Simulation summary

crystal & symmetry & case & method & remark & result & experimental value \\
\hline
Ca4SSe3 & P4/mmm & - & GGA-PBEsol & - & lowest zone-centre optic mode frequency (negative when imaginary) 63.21 1/cm; orientation-averaged linear thermal expansion coefficient α_L(300 K) 14.67 10⁻⁶/K; in-plane (⊥ c) coefficient of linear thermal expansion at room temperature 15.38 10⁻⁶/K; c-axis coefficient of thermal expansion (CTE) at room temperature 13.25 10⁻⁶/K; mode-averaged Grüneisen parameter at room temperature 1.489; C_p(300 K) 192.64 J/(mol K) & - \\
Hf2ZrNbS8 & P3m1 & at 8 GPa & PBEsol+DMFT & - & electronic heat capacity coefficient 7.18 mJ/(mol K²) & - \\
VNi & P4/mmm & - & PBEsol+DMFT & - & electronic heat capacity coefficient 6.222 mJ/(mol K²) & - \\
monoclinic Ge4InNi2Sc4 & C2/m, No. 12 & - & r²SCAN & - & E above hull 0.0 meV per atom; cohesive energy 4.74 eV/atom; total DOS at the Fermi energy 0.28 per eV per atom; γ_band 7.2 mJ/(mol K²); mass per unit volume 6.13 g/cc & - \\
monoclinic Ag2Br2Cl & C2/c, No. 15 & - & r²SCAN+rVV10 & - & E above hull 10 meV per atom; cohesive energy 2.58 eV/atom; total DOS at the Fermi energy 0.78 per eV per atom; γ_band 9.25 mJ/(mol K²); mass per unit volume 5.62 g/cc & - \\
amorphous Fe72B17Zr11 & - & - & r²SCAN & a learned potential made the glass & vibrational entropy (300 K) 3.24 k_B per atom; zero-point vibrational energy 44.9 meV per atom & - \\
hexagonal CuMg3Y2 & P6_3/mmc, No. 194 & - & r²SCAN & - & E above hull 92 meV per atom; cohesive energy 2.94 eV/atom; total DOS at the Fermi energy 0.89 per eV per atom; γ_band 12.54 mJ/(mol K²); mass per unit volume 3.74 g/cc & - \\
gamma-TeO2 & P212121 & - & r²SCAN & - & S_vib(50 K) 7.8 J/(mol K); S_vib(100 K) 22.5 J/(mol K); S_vib(200 K) 49.5 J/(mol K); S_vib(298 K) 70.8 J/(mol K); S_vib(600 K) 116.1 J/(mol K); S_vib(1000 K) 152.7 J/(mol K) & TeO2 (P41212): standard entropy 16.99 cal/(mol K) (298 K) \\
tetragonal Al5FeSc & P4/mmm, No. 123 & - & r²SCAN & - & E above hull 15 meV per atom; cohesive energy 4.18 eV/atom; total DOS at the Fermi energy 0.30 per eV per atom; γ_band 4.97 mJ/(mol K²); mass per unit volume 3.43 g/cc & - \\
orthorhombic NiPdSe & Pnma, No. 62 & - & r²SCAN & - & E above hull 71 meV per atom; cohesive energy 3.95 eV/atom; total DOS at the Fermi energy 0.56 per eV per atom; γ_band 3.96 mJ/(mol K²); mass per unit volume 9.18 g/cc & - \\
WTiO4 & I41md & - & PBEsol+DMFT & - & electronic heat capacity coefficient 8.520 mJ/(mol K²) & - \\
tetragonal CaIn3Pd & I4mm, No. 107 & - & r²SCAN & - & E above hull 81 meV per atom; cohesive energy 3.21 eV/atom; total DOS at the Fermi energy 0.45 per eV per atom; γ_band 5.35 mJ/(mol K²); mass per unit volume 6.65 g/cc & - \\
monoclinic Hf2Ni2Zn3 (100) & C2/m, No. 12 & film thickness 4.1 Å & PBEsol+DMFT & - & electronic heat capacity coefficient 16.226 mJ/(mol K²) & - \\
cubic AgAl12Sc4 & Im-3m, No. 229 & - & r²SCAN & - & E above hull 73 meV per atom; cohesive energy 4.03 eV/atom; total DOS at the Fermi energy 0.34 per eV per atom; γ_band 13.8 mJ/(mol K²); mass per unit volume 3.40 g/cc & - \\
tetragonal Al2RhTa & P4/mmm, No. 123 & - & r²SCAN & - & E above hull 39 meV per atom; cohesive energy 5.87 eV/atom; total DOS at the Fermi energy 0.30 per eV per atom; γ_band 2.80 mJ/(mol K²); mass per unit volume 9.45 g/cc; formation energy with SOC -0.720 eV/atom & - \\
WCo5 & Amm2 & on the lattice of WIr5 & PBEsol+DMFT & - & electronic heat capacity coefficient 169.50 mJ/(mol K²) & - \\
tetragonal NdB4 (neodymium tetraboride) & P4/mbm, No. 127 & - & r²SCAN & - & E above hull 0.0 meV per atom; total DOS at the Fermi energy 0.09 per eV per atom; γ_band 1.05 mJ/(mol K²); mass per unit volume 5.77 g/cc & density 5.83 g/cm³ (tetragonal) \\
Ta3W13 & Amm2 & - & r²SCAN & - & E above hull 11 meV per atom; cohesive energy 8.04 eV/atom; total DOS at the Fermi energy 0.34 per eV per atom; γ_band 13.0 mJ/(mol K²); mass per unit volume 18.78 g/cc; formation energy with SOC -0.070 eV/atom & - \\
tetragonal Co3Ni2Pt & I4_1/amd, No. 141 & +2.4% (001) biaxial strain, out-of-plane dimension fixed & PBEsol+DMFT & - & electronic heat capacity coefficient 178.92 mJ/(mol K²) & - \\
cubic TaTi2 & Fd-3m, No. 227 & - & PBEsol+DMFT & - & electronic heat capacity coefficient 23.295 mJ/(mol K²) & - \\
cubic CaNbO3 & Pm-3m, No. 221 & with the lattice vectors of CaVO3 & PBEsol+DMFT & - & electronic heat capacity coefficient 2.885 mJ/(mol K²) & - \\
TiAg8 & I4/mmm & - & PBEsol+DMFT & - & electronic heat capacity coefficient 33.327 mJ/(mol K²) & - \\
hexagonal ScTiZr6 & P-6m2, No. 187 & - & PBEsol+DMFT & - & electronic heat capacity coefficient 15.440 mJ/(mol K²) & - \\
monoclinic K2NpTe4Th & P2/m, No. 10 & - & r²SCAN+rVV10 & - & cohesive energy 4.29 eV/atom; total DOS at the Fermi energy 0.56 per eV per atom; γ_band 10.56 mJ/(mol K²); mass per unit volume 6.07 g/cc; formation energy with SOC -1.373 eV/atom & - \\